Simulation summary

Co$_{8}$Au (space group I4/mmm, No. 139); DFT-r2SCAN; states at the Fermi level per eV per atom of its element (Co 3d) 0.59; states at the Fermi level per eV per atom of its element (Au 5d) 0.14
Ag$_{2}$F(01$\bar{1}$1) on top of Ni(100); r2SCAN+rVV10; work of separation 2.28 J/m²; shortest distance across 2.03 Å; contact potential -0.24 eV
amorphous C92H8 at 3.156 g/cm³; r2SCAN+rVV10 (remark: a learned potential made the glass; the glass is under strong stress); pressure 14.8 GPa
CaSc$_{2}$S$_{4}$ (space group Pnma, No. 62), temperature: 300 K; DFT-r2SCAN; lattice thermal conductivity within one 100 nm grain (a) 1.6 W/(m K); lattice thermal conductivity within one 100 nm grain (b) 4.4 W/(m K); lattice thermal conductivity within one 100 nm grain (c) 2.1 W/(m K)
Rb$_{3}$WO$_{3}$F$_{3}$ (space group R3, No. 146); DFT-r2SCAN; formation energy -2.74 eV per atom
Ir$_{2}$Al$_{2}$Si (space group P$\bar{3}$m1, No. 164); DFT-r2SCAN; colour CIELAB (L*) 64; colour CIELAB (a*) 20; colour CIELAB (b*) -5; colour CIELAB (C*) 21
C$_{5}$H$_{6}$Br$_{2}$N$_{2}$ (space group Cmce, No. 64); r2SCAN+rVV10; gap slope with pressure -19.6 meV/GPa; theoretical gap slope with log volume 0.26 eV; theoretical least direct gap slope with log volume 0.22 eV; hydrostatic bulk modulus 13.3 GPa
CsKSe (space group F$\bar{4}$3m, No. 216); HSE06+BSE; binding energy of the lowest direct exciton 0.598 eV; energy of the lowest bright exciton 2.486 eV
NiPdB (space group P2$_{1}$/m, No. 11); DFT-r2SCAN; absorption of a small sphere in water (400 to 700 nm) 15 μm²/μm³; absorption of a small sphere in water (700 to 1350 nm) 5.4 μm²/μm³
LiMg$_{4}$Cu$_{4}$Ge$_{4}$ (space group P$\bar{4}$2m, No. 111); r2SCAN+rVV10; width of the clear window above the lowest plasmon 0.00 eV; width of the hyperbolic range of photon energy 0.00 eV; chroma C* 23; lightness L* 62; redness a* -2; yellowness b* -23
CdThF$_{6}$ (space group Fm$\bar{3}$m, No. 225), same cell size and shape as CaThF$_{6}$; DFT-PBEsol; static dielectric constant 5.6
Sr$_{2}$PdPt$_{3}$Ge$_{4}$ (space group P$\bar{4}$m2, No. 115); DFT-r2SCAN; electrons per atom (filled shells, Pd 4d) 9.3; band centre from the Fermi level (filled shells, Pd 4d) -3.46 eV; electrons per atom (filled shells, Pt 5d) 9.0; band centre from the Fermi level (filled shells, Pt 5d) -3.78 eV; electrons per atom (filled shells, Ge 4s) 1.5; band centre from the Fermi level (filled shells, Ge 4s) -8.93 eV